Q: What does GGA-PBE give for TaReB [P-62m]?
A: The conventional cell volume (18 atoms) is 227.5 Å³.

Task: estimate the r²SCAN result for La15YMg4 [P4/mmm].
Answer: cell volume V (Z = 1) 695.0 Å³

Q: What does GGA-PBEsol give for AuCs₂AsCl₆ [Fm-3m]?
A: The volume of the unit cell is 1090 Å³ and the number of atoms in the cell is 40.

Task: estimate the WC result for AlFe₂Zr₂ [C2/m].
Answer: unit-cell volume (10 atoms) 158.1 Å³

Q: What does r²SCAN give for AuLuGe [F-43m]?
A: The unit cell volume is 261.7 Å³ and the number of atoms in the cell is 12.

Task: estimate the MACE-MPA-0 (machine-learned potential) result for BaLaMnO4 [I4mm].
Answer: cell volume V 211.1 Å³, number of atoms in the cell 14 and volume per atom 15.08 Å³

Q: What does GGA-PBEsol give for ordered VTa₀.₅Nb₀.₅S₄ [Immm]?
A: The unit cell volume (24 atoms) is 438.6 Å³.

Q: What does PET-MAD-S 1.6 (machine-learned potential) give for SnZr3 [I4/mmm]?
A: The unit cell volume (8 atoms) is 177.9 Å³.